- Y2AsSb (P4/mmm): RPA@r2SCAN formation energy -1.50 eV/atom
- AgIn(Se1−xSx)2 (x = 0.75) (I-42d, No. 122), random alloy: r2SCAN+rVV10 formation energy -0.54 eV/atom
- AgAl2Ba (R-3m, No. 166): LDA+SOC formation energy -0.25 eV/atom
- ordered Na4In0.5Ga8.5N21 (Pm, No. 6): r²SCAN formation energy -0.34 eV/atom